First-principles data

r²SCAN + SOC run on C8H16Au2N8Zn in #12, valence-band holes finished: 900 K Seebeck coefficient when doped to 1e+18 carriers per cubic centimeter = 664 μV/K, 900 K Seebeck coefficient when doped to 1e+19 carriers per cubic centimeter = 466 μV/K, 900 K Seebeck coefficient when doped to 1e+20 carriers per cubic centimeter = 265 μV/K, 900 K Seebeck coefficient when doped to 1e+21 carriers per cubic centimeter = 45 μV/K
r²SCAN + SOC run on bismuth pyrotitanate in #227, valence-band holes finished: 900 K Seebeck coefficient when doped to 1e+18 carriers per cubic centimeter = 881 μV/K, 900 K Seebeck coefficient when doped to 1e+19 carriers per cubic centimeter = 682 μV/K, 900 K Seebeck coefficient when doped to 1e+20 carriers per cubic centimeter = 484 μV/K, 900 K Seebeck coefficient when doped to 1e+21 carriers per cubic centimeter = 284 μV/K
r²SCAN + SOC run on dysprosium(III) oxide in #164, conduction electrons finished: 900 K Seebeck coefficient when doped to 1e+18 carriers per cubic centimeter = -694 μV/K, 900 K Seebeck coefficient when doped to 1e+19 carriers per cubic centimeter = -496 μV/K, 900 K Seebeck coefficient when doped to 1e+20 carriers per cubic centimeter = -304 μV/K, 900 K Seebeck coefficient when doped to 1e+21 carriers per cubic centimeter = -153 μV/K
r²SCAN + SOC run on Sr2Ge3O8 in C2/m, holes finished: 900 K Seebeck coefficient when doped to 1e+18 carriers per cubic centimeter = 840 μV/K, 900 K Seebeck coefficient when doped to 1e+19 carriers per cubic centimeter = 641 μV/K, 900 K Seebeck coefficient when doped to 1e+20 carriers per cubic centimeter = 443 μV/K, 900 K Seebeck coefficient when doped to 1e+21 carriers per cubic centimeter = 243 μV/K
HSE06 + SOC run on TaScBa2S6 in #14, conduction electrons finished: 900 K Seebeck coefficient when doped to 1e+18 carriers per cubic centimeter = -694 μV/K, 900 K Seebeck coefficient when doped to 1e+19 carriers per cubic centimeter = -496 μV/K, 900 K Seebeck coefficient when doped to 1e+20 carriers per cubic centimeter = -299 μV/K, 900 K Seebeck coefficient when doped to 1e+21 carriers per cubic centimeter = -111 μV/K
r²SCAN + SOC run on Ag4K2S3 in #12, conduction electrons (remark: The undoped crystal's own electrons and holes change the coefficient by 10 μV/K or more up to 10¹⁸ per cm³ at 600 K and up to 10¹⁹ at 900 K, and the second set's often at heavier doping and lower temperature too. Those values hang on the gap, and on giving electrons and holes the same relaxation time. r2SCAN usually makes a gap too narrow. HSE06 gives these bands a gap of 0.88 eV) finished: 900 K Seebeck coefficient when doped to 1e+19 carriers per cubic centimeter = -167 μV/K, 900 K Seebeck coefficient when doped to 1e+20 carriers per cubic centimeter = -143 μV/K, 900 K Seebeck coefficient when doped to 1e+21 carriers per cubic centimeter = -34 μV/K
HSE06 + SOC run on Ag3TaTe4 in P-43m, electrons finished: 900 K Seebeck coefficient when doped to 1e+18 carriers per cubic centimeter = -735 μV/K, 900 K Seebeck coefficient when doped to 1e+19 carriers per cubic centimeter = -537 μV/K, 900 K Seebeck coefficient when doped to 1e+20 carriers per cubic centimeter = -339 μV/K, 900 K Seebeck coefficient when doped to 1e+21 carriers per cubic centimeter = -144 μV/K
HSE06 + SOC run on C12H16Br2N2Na2O7S2 in #5, valence-band holes (remark: The holes are so heavy that they may hop rather than move in bands, which the calculation assumes) finished: 900 K Seebeck coefficient when doped to 1e+18 carriers per cubic centimeter = 783 μV/K, 900 K Seebeck coefficient when doped to 1e+19 carriers per cubic centimeter = 585 μV/K, 900 K Seebeck coefficient when doped to 1e+20 carriers per cubic centimeter = 385 μV/K, 900 K Seebeck coefficient when doped to 1e+21 carriers per cubic centimeter = 178 μV/K
HSE06 + SOC run on elpasolite cesium sodium yttrium fluoride in #225, valence-band holes (remark: The holes are so heavy that they may hop rather than move in bands, which the calculation assumes) finished: 900 K Seebeck coefficient when doped to 1e+18 carriers per cubic centimeter = 943 μV/K, 900 K Seebeck coefficient when doped to 1e+19 carriers per cubic centimeter = 745 μV/K, 900 K Seebeck coefficient when doped to 1e+20 carriers per cubic centimeter = 546 μV/K, 900 K Seebeck coefficient when doped to 1e+21 carriers per cubic centimeter = 348 μV/K
HSE06 + SOC run on hexagonal barium zirconium selenide, conduction electrons finished: 900 K Seebeck coefficient when doped to 1e+18 carriers per cubic centimeter = 9 μV/K, 900 K Seebeck coefficient when doped to 1e+19 carriers per cubic centimeter = -14 μV/K, 900 K Seebeck coefficient when doped to 1e+20 carriers per cubic centimeter = -126 μV/K
HSE06 + SOC run on Al2Si4O10(O2) in P-1, holes (remark: The holes are so heavy that they may hop rather than move in bands, which the calculation assumes) finished: 900 K Seebeck coefficient when doped to 1e+18 carriers per cubic centimeter = 785 μV/K, 900 K Seebeck coefficient when doped to 1e+19 carriers per cubic centimeter = 586 μV/K, 900 K Seebeck coefficient when doped to 1e+20 carriers per cubic centimeter = 387 μV/K, 900 K Seebeck coefficient when doped to 1e+21 carriers per cubic centimeter = 180 μV/K
r²SCAN + SOC run on AlInCu2Se2S2 in #5, valence-band holes (remark: The undoped crystal's own electrons and holes change the coefficient by 10 μV/K or more up to 10¹⁸ per cm³ at 900 K, and the second set's often at heavier doping and lower temperature too. Those values hang on the gap, and on giving electrons and holes the same relaxation time. r2SCAN usually makes a gap too narrow. HSE06 gives these bands a gap of 1.71 eV) finished: 900 K Seebeck coefficient when doped to 1e+18 carriers per cubic centimeter = 323 μV/K, 900 K Seebeck coefficient when doped to 1e+19 carriers per cubic centimeter = 588 μV/K, 900 K Seebeck coefficient when doped to 1e+20 carriers per cubic centimeter = 398 μV/K, 900 K Seebeck coefficient when doped to 1e+21 carriers per cubic centimeter = 207 μV/K
HSE06 + SOC run on AlZnSbTe in #160, valence-band holes finished: 900 K Seebeck coefficient when doped to 1e+18 carriers per cubic centimeter = 591 μV/K, 900 K Seebeck coefficient when doped to 1e+19 carriers per cubic centimeter = 395 μV/K, 900 K Seebeck coefficient when doped to 1e+20 carriers per cubic centimeter = 212 μV/K, 900 K Seebeck coefficient when doped to 1e+21 carriers per cubic centimeter = 79 μV/K
r²SCAN + SOC run on SrBa2B2S6 in #12, valence-band holes finished: 900 K Seebeck coefficient when doped to 1e+18 carriers per cubic centimeter = 708 μV/K, 900 K Seebeck coefficient when doped to 1e+19 carriers per cubic centimeter = 510 μV/K, 900 K Seebeck coefficient when doped to 1e+20 carriers per cubic centimeter = 313 μV/K, 900 K Seebeck coefficient when doped to 1e+21 carriers per cubic centimeter = 130 μV/K
HSE06 + SOC run on GeTa2O6 in Cc, electrons finished: 900 K Seebeck coefficient when doped to 1e+18 carriers per cubic centimeter = -787 μV/K, 900 K Seebeck coefficient when doped to 1e+19 carriers per cubic centimeter = -589 μV/K, 900 K Seebeck coefficient when doped to 1e+20 carriers per cubic centimeter = -390 μV/K, 900 K Seebeck coefficient when doped to 1e+21 carriers per cubic centimeter = -191 μV/K
r²SCAN + SOC run on Al4HfC4 in #164, valence-band holes (remark: The undoped crystal's own electrons and holes change the coefficient by 10 μV/K or more up to 10²¹ per cm³ at 300 K, up to 10²¹ at 600 K and up to 10²¹ at 900 K, and the second set's often at heavier doping and lower temperature too. Those values, of which some even have their sign reversed, hang on the overlap, and on giving electrons and holes the same relaxation time. r2SCAN can close a real gap) finished: 900 K Seebeck coefficient when doped to 1e+20 carriers per cubic centimeter = 0 μV/K, 900 K Seebeck coefficient when doped to 1e+21 carriers per cubic centimeter = 11 μV/K